Computed values

r2SCAN+rVV10 with HSE06 band edges gives the tetragonal BaCu2O2 (100)/α-BiTaO4 (010) heterojunction a valence offset (film less substrate) of 1.49 eV and a conduction offset (film less substrate) of -0.14 eV. r2SCAN with spin–orbit coupling gives AsCrTi (space group P-62m, No. 189) a magnetic anisotropy constant of 0.18 MJ/m³, a magnetic anisotropy energy of 0.050 meV per magnetic atom, a magnetic anisotropy field of 0.83 T, a magnetic hardness parameter of 0.87, a bound on the energy product of 59 kJ/m³ and a spin magnetisation of 0.54 T.